First-principles data

Compound & Space group & Functional & Result \\
\hline
RbV2Br8 & P-1, #2 & r2SCAN+U+rVV10 & energy above the convex hull 108 meV per atom; DOS at the Fermi level 0.46 per eV per atom; bare electronic specific heat coefficient γ 11.9 mJ/(mol K²); crystallographic density Dx 3.53 g/cm^3 \\
CaPdAgGe2 & I-4m2, #119 & DFT-r2SCAN & energy above the convex hull 44 meV per atom; crystal binding energy relative to isolated atoms 3.86 eV atom⁻¹; DOS at the Fermi level 0.42 per eV per atom; bare electronic specific heat coefficient γ 5.00 mJ/(mol K²); crystallographic density Dx 6.81 g/cm^3 \\
CaTi2Ir2 & I4/mmm, #139 & DFT-r2SCAN & energy above the convex hull 0.0 meV per atom; crystal binding energy relative to isolated atoms 5.93 eV atom⁻¹; DOS at the Fermi level 0.80 per eV per atom; bare electronic specific heat coefficient γ 9.45 mJ/(mol K²); crystallographic density Dx 8.92 g/cm^3; energy of formation including the spin-orbit interaction -0.792 eV atom⁻¹ \\
KPu4Cl12 & Im-3, #204 & r2SCAN+rVV10 & energy above the convex hull 97 meV per atom; crystal binding energy relative to isolated atoms 4.25 eV atom⁻¹; DOS at the Fermi level 0.54 per eV per atom; bare electronic specific heat coefficient γ 21.8 mJ/(mol K²); crystallographic density Dx 4.36 g/cm^3; energy of formation including the spin-orbit interaction -2.361 eV atom⁻¹ \\
ordered Ba0.5Sr0.5Au & P4/mmm, #123 & DFT-r2SCAN & energy above the convex hull 44 meV per atom; crystal binding energy relative to isolated atoms 3.43 eV atom⁻¹; DOS at the Fermi level 0.67 per eV per atom; bare electronic specific heat coefficient γ 3.14 mJ/(mol K²); crystallographic density Dx 8.68 g/cm^3; energy of formation including the spin-orbit interaction -0.750 eV atom⁻¹ \\
La4PtSeS2 & P2/m & r2SCAN+rVV10 & energy above the convex hull 48 meV per atom; crystal binding energy relative to isolated atoms 6.05 eV atom⁻¹; DOS at the Fermi level 0.58 per eV per atom; bare electronic specific heat coefficient γ 10.96 mJ/(mol K²); crystallographic density Dx 6.95 g/cm^3; energy of formation including the spin-orbit interaction -2.054 eV atom⁻¹ \\
Y2Nb4Al3N3 & C2/c, #15 & DFT-r2SCAN & energy above the convex hull 125 meV per atom; crystal binding energy relative to isolated atoms 5.92 eV atom⁻¹; DOS at the Fermi level 0.47 per eV per atom; bare electronic specific heat coefficient γ 13.2 mJ/(mol K²); crystallographic density Dx 5.96 g/cm^3 \\
Hf6MnPt2 & Amm2, #38 & DFT-r2SCAN & energy above the convex hull 122 meV per atom; crystal binding energy relative to isolated atoms 6.34 eV atom⁻¹; DOS at the Fermi level 0.99 per eV per atom; bare electronic specific heat coefficient γ 20.97 mJ/(mol K²); crystallographic density Dx 14.6 g/cm^3; energy of formation including the spin-orbit interaction -0.480 eV atom⁻¹ \\
AgIn2Ga & Amm2, #38 & DFT-r2SCAN & energy above the convex hull 75 meV per atom; crystal binding energy relative to isolated atoms 2.60 eV atom⁻¹; DOS at the Fermi level 0.37 per eV per atom; bare electronic specific heat coefficient γ 3.48 mJ/(mol K²); crystallographic density Dx 7.69 g/cm^3 \\
V5Ru4Ir & P4/mmm, #123 & DFT-r2SCAN & energy above the convex hull 82 meV per atom; crystal binding energy relative to isolated atoms 5.88 eV atom⁻¹; DOS at the Fermi level 0.90 per eV per atom; bare electronic specific heat coefficient γ 21.1 mJ/(mol K²); crystallographic density Dx 10.42 g/cm^3; energy of formation including the spin-orbit interaction -0.308 eV atom⁻¹ \\
Au6Zn2In & C2/m, #12 & DFT-r2SCAN & energy above the convex hull 32 meV per atom; crystal binding energy relative to isolated atoms 3.03 eV atom⁻¹; DOS at the Fermi level 0.27 per eV per atom; bare electronic specific heat coefficient γ 5.85 mJ/(mol K²); crystallographic density Dx 15.01 g/cm^3; energy of formation including the spin-orbit interaction -0.158 eV atom⁻¹ \\
ordered Sr0.75Ca0.25Ag & Pm, #6 & DFT-r2SCAN & energy above the convex hull 6 meV per atom; crystal binding energy relative to isolated atoms 2.66 eV atom⁻¹; DOS at the Fermi level 0.53 per eV per atom; bare electronic specific heat coefficient γ 2.52 mJ/(mol K²); crystallographic density Dx 5.02 g/cm^3 \\
TiTa2Pt & Ama2, #40 & DFT-r2SCAN & energy above the convex hull 0.0 meV per atom; crystal binding energy relative to isolated atoms 7.15 eV atom⁻¹; DOS at the Fermi level 0.46 per eV per atom; bare electronic specific heat coefficient γ 4.28 mJ/(mol K²); crystallographic density Dx 15.03 g/cm^3; energy of formation including the spin-orbit interaction -0.597 eV atom⁻¹ \\
Ba12PdAu6 & R-3, #148 & DFT-r2SCAN & energy above the convex hull 21 meV per atom; crystal binding energy relative to isolated atoms 3.16 eV atom⁻¹; DOS at the Fermi level 0.79 per eV per atom; bare electronic specific heat coefficient γ 35.5 mJ/(mol K²); crystallographic density Dx 5.89 g/cm^3; energy of formation including the spin-orbit interaction -0.572 eV atom⁻¹ \\
Sc3Ni2Ir & P-3m1 & DFT-r2SCAN & energy above the convex hull 3 meV per atom; crystal binding energy relative to isolated atoms 5.46 eV atom⁻¹; DOS at the Fermi level 0.57 per eV per atom; bare electronic specific heat coefficient γ 8.10 mJ/(mol K²); crystallographic density Dx 7.69 g/cm^3; energy of formation including the spin-orbit interaction -0.697 eV atom⁻¹ \\
HfW2Mn9 & R-3m & DFT-r2SCAN & energy above the convex hull 168 meV per atom; crystal binding energy relative to isolated atoms 4.16 eV atom⁻¹; DOS at the Fermi level 0.88 per eV per atom; bare electronic specific heat coefficient γ 25.0 mJ/(mol K²); crystallographic density Dx 10.48 g/cm^3; energy of formation including the spin-orbit interaction 0.122 eV atom⁻¹ \\